Computed values

| Formula | Symmetry | Method | Remark | Result |
|---|---|---|---|---|
| InB4N5 | R3m | optB88-vdW | - | unit cell volume (hexagonal axes, Z = 3) 233.8 Å³ |
| Sn3CaBa2O9 | P4/mmm | MACE-MPA-0 (machine-learned potential) | - | unit cell volume (15 atoms) 213.6 Å³; volume per atom 14.24 Å³ |
| NbTaK2O6 | Amm2 | SevenNet-l3i5 (machine-learned potential) | - | unit cell volume 268.0 Å³; number of formula units Z 2; volume per atom 13.40 Å³ |
| Pb2HfZrO6 | Fm-3m | PBEsol | - | unit cell volume (40 atoms) 563.2 Å³ |
| Sc2Si3N4O3 | P-421m | MACE-MPA-0 (machine-learned potential) | - | unit cell volume 273.7 Å³; number of formula units Z 2; volume per atom 11.41 Å³ |
| Zn2Ag3CuSi2S8 | C2 | PET-MAD-S 1.6+D3(BJ) (machine-learned potential) | - | unit cell volume 627.9 Å³; number of atoms in the cell 32 |
| hexagonal close-packed zinc metal | - | PET-OMAD-S (machine-learned potential) | - | unit cell volume (2 atoms) 28.32 Å³ |
| Nb3Sc2Si4 | Pnma | r2SCAN | - | unit cell volume (36 atoms) 605.2 Å³; volume per atom 16.81 Å³ |
| CdLa3O | Pm-3m | optB88-vdW | - | unit cell volume (Z = 1) 131.1 Å³ |
| GaYS2 | R-3m | r2SCAN | - | unit cell volume (hexagonal axes) 287.6 Å³; number of formula units Z 3 |
| Y4SnPTe2 | P2/m | PBEsol | - | unit cell volume (Z = 1) 215.0 Å³ |
| LiAsF6 | R-3 | PET-OMat-S (machine-learned potential) | - | unit cell volume (hexagonal axes) 303.4 Å³; number of atoms in the cell 24 |
| V2O5 (divanadium pentoxide) | C2/m | r2SCAN | - | unit cell volume 366.0 Å³; number of formula units Z 4; volume per atom 13.07 Å³ |
| SnO2 (tin(IV) oxide) | C2/m | r2SCAN | - | unit cell volume 336.5 Å³; number of formula units Z 8 |
| CoCu3Ni | Cm | HSE12s | doubtful: it relaxed to a cell whose proportions differ from the given one's by over 8% | unit cell volume 124.8 Å³; number of atoms in the cell 10; volume per atom 12.48 Å³ |
| CsPt5Ga8 | P-3m1 | r2SCAN | - | unit cell volume (14 atoms) 280.6 Å³; volume per atom 20.04 Å³ |